Crystal  Space group  Functional  Result
Al4Au3SrBaAs  Pmm2  PBEsol  volume of the unit cell 215.1 Å³; number of formula units Z 1
CuO (copper(II) oxide)  P42/mmc  r²SCAN-L  unit cell volume 43.87 Å³; number of atoms in the cell 4
L12 AuAg3  -  WC  unit cell volume 67.49 Å³; number of formula units Z 1
Pd3Pt3Fe2  P4mm  PBEsol  volume of the unit cell (Z = 1) 113.2 Å³; volume per atom 14.15 Å³
VBa3Se5  I4/mcm  PBEsol  unit cell volume 1041 Å³; number of atoms in the cell 36; volume per atom 28.91 Å³
Bi2Pt2HfMg  I-42d  PBEsol  unit cell volume 538.0 Å³; number of atoms in the cell 24
NbRh3Ge2  P4/mmm  SevenNet-0 (machine-learned potential)  unit-cell volume (Z = 1) 89.73 Å³
Ta3O2  Aem2  r2SCAN  volume of the unit cell 569.2 Å³; number of atoms in the cell 40
RbSbS2  C2/c  r²SCAN+rVV10  cell volume (16 atoms) 505.4 Å³
Sn4S3SeTe4  P3m1  PBE+D3(BJ)  unit cell volume 319.2 Å³; number of atoms in the cell 12
CrFe3  R-3m  PET-OMat-S (machine-learned potential)  conventional cell volume (hexagonal axes) 137.1 Å³; number of formula units Z 3
SnTa2S2Se4  P3m1  rev-vdW-DF2  volume of the conventional unit cell (Z = 1) 206.9 Å³